PET-OMat-S (machine-learned potential) run on RuPtCuAl3 (Cmmm) finished: cell volume V (Z = 8) = 665.9 Å³
r2SCAN+U run on Li2Fe3SbO8 (Cc, no. 9) finished: cell volume V (56 atoms) = 593.0 Å³, volume per atom = 10.59 Å³
MACE-MPA-0 (machine-learned potential) run on Ba3As2 (P-3m1) (remark: doubtful: it relaxed to a cell whose proportions differ from the given one's by over 8%) finished: cell volume V = 196.9 Å³, number of formula units Z = 1
r2SCAN+D3(BJ) run on As3SeS2Cl3 (R3, no. 146) finished: cell volume V (hexagonal axes, Z = 3) = 617.0 Å³
r2SCAN+D4 run on ZrNF (P21/c, no. 14) finished: cell volume V (Z = 4) = 151.1 Å³
SevenNet-l3i5+D3(BJ) (machine-learned potential) run on ordered Sb2Se1.5Te1.5 (C2/m, no. 12) finished: cell volume V = 575.0 Å³, number of atoms in the cell = 20
PET-MAD-S 1.6 (machine-learned potential) run on Cu3Ge (Pm-3m, no. 221) finished: cell volume V = 49.56 Å³, number of atoms in the cell = 4
r2SCAN run on BaTiN2 (P4/nmm, no. 129) finished: cell volume V (Z = 2) = 127.7 Å³